Calculated properties

| Crystal | Space group | Theory | net magnetization [Bohr magnetons per atom] |
|---|---|---|---|
| intermetallic AgAl2 | I4/mcm, #140 | DFT-r2SCAN | 0.00 |
| InBi2Te | R-3m | r²SCAN+rVV10 | 0.00 |
| KGe5P7 | Pmc2_1, #26 | r²SCAN+rVV10 | 0.00 |
| distorted perovskite calcium hafnium sulfide | - | r²SCAN+rVV10 | 0.00 |
| Zn2MnCr3O8 | P2/c | r²SCANh | 0.00 |
| CdTlAs | Pnma | r²SCAN+rVV10 | 0.00 |
| Mn5Br4Cl8 | P1, #1 | r²SCAN+rVV10 | 0.76 |
| KSbO2 | Ama2, #40 | r²SCAN+rVV10 | 0.00 |
| BaAcAl6 | Amm2 | DFT-r2SCAN | 0.00 |
| thorium titanium bromide (ThTiBr8) | I-4, #82 | r²SCAN+rVV10 | 0.00 |
| calcium lanthanum hydride (CaLaH5) | R3m, #160 | DFT-r2SCAN | 0.00 |
| intermetallic InSn4 | Cmmm, #65 | DFT-r2SCAN | 0.00 |